DFT results

When hexagonal iridium beryllium tin boride Ir6BeSn5B (P-62m, no. 189) is calculated with r2SCAN, the volume of the conventional unit cell is 215.9 Å³ and the number of atoms in the cell is 13.
We ran HSE06 on orthorhombic titanium molybdenum nitride TiMoN (Imma, no. 74) and found that its volume of the conventional unit cell (Z = 4) is 141.1 Å³.
We ran BEEF-vdW on LiNbO3-type zinc metagermanate (R3c, no. 161) and found that its volume of the conventional unit cell (hexagonal axes, 30 atoms) is 300.8 Å³.
When Mg7In2 (P-31m) is calculated with PBEsol, the volume of the conventional unit cell (Z = 1) is 203.9 Å³.
When rhombohedral Rh-Co compound RhCo (R-3m, no. 166) is calculated with PBEsol, the volume of the conventional unit cell (hexagonal axes) is 73.31 Å³ and the number of atoms in the cell is 6.
We ran PBEsol on tetragonal TaSbSe5 (I4mm, no. 107) and found that its volume of the conventional unit cell is 626.1 Å³ and its number of atoms in the cell is 14.
We ran PBE on Mg7V (Fm-3m) (remark: not the ground state) and found that its volume of the conventional unit cell is 690.1 Å³ and its number of formula units Z is 4.
When Hf2ZrGeO8 (C2/m) is calculated with r2SCAN, the volume of the conventional unit cell (24 atoms) is 281.1 Å³.
When monoclinic cesium platinum oxide CsPt4O8 (C2/m, no. 12) is calculated with HSE06, the volume of the conventional unit cell (26 atoms) is 488.8 Å³.
When hexagonal zinc tungsten nitride ZnWN2 (P63/mmc, no. 194) is calculated with r2SCAN, the volume of the conventional unit cell (Z = 2) is 78.64 Å³.
We ran PBE on DyFe6Ge6 (Cmcm) and found that its volume of the conventional unit cell is 738.4 Å³, its number of formula units Z is 4 and its volume per atom is 14.20 Å³.
We ran HISS+SOC on tetragonal tungsten hemiboride (I4/mcm, no. 140) and found that its volume of the conventional unit cell (Z = 4) is 145.1 Å³.
We ran SevenNet-0 (machine-learned potential) on hexagonal Cu-Al compound Cu3Al (P63/mmc, no. 194) and found that its volume of the conventional unit cell is 99.46 Å³ and its number of atoms in the cell is 8.
When MgZnO2 (P-6m2) is calculated with PBE+U, the volume of the conventional unit cell is 44.98 Å³, the number of atoms in the cell is 4 and the volume per atom is 11.24 Å³.
We ran PBEsol on monoclinic Sc4SiGe3 (Cm, no. 8) and found that its volume of the conventional unit cell (16 atoms) is 293.3 Å³.
We ran PBE on trigonal WTaCP (P3m1, no. 156) and found that its volume of the conventional unit cell (4 atoms) is 64.69 Å³.
When trigonal MoHfTe2S2 (P3m1, no. 156) is calculated with r2SCAN, the volume of the conventional unit cell (6 atoms) is 155.0 Å³.
We ran MACE-MPA-0 (machine-learned potential) on Sc8Te11Se (C2) and found that its volume of the conventional unit cell is 1208 Å³ and its number of formula units Z is 2.
We ran r²SCAN+rVV10 on hexagonal YTeCl (P63mc, no. 186) and found that its volume of the conventional unit cell is 186.2 Å³, its number of formula units Z is 2 and its volume per atom is 31.03 Å³.
We ran HSE06 on tetragonal Mo-Pt-Rh compound Mo2PtRh (I4/mmm, no. 139) and found that its volume of the conventional unit cell is 116.5 Å³ and its number of atoms in the cell is 8.
When monoclinic Ga2In2SeS3 (Pm, no. 6) is calculated with r²SCAN+SOC, the volume of the conventional unit cell is 234.7 Å³, the number of formula units Z is 1 and the volume per atom is 29.34 Å³.
We ran rev-vdW-DF2 on trigonal niobium(IV) oxide (P-3m1, no. 164) and found that its volume of the conventional unit cell (Z = 1) is 38.31 Å³ and its volume per atom is 12.77 Å³.
When B3S4I (P3121) is calculated with r2SCAN, the volume of the conventional unit cell (Z = 3) is 782.9 Å³.
When CsCl-type RuV is calculated with PBEsol, the volume of the conventional unit cell is 26.22 Å³ and the number of formula units Z is 1.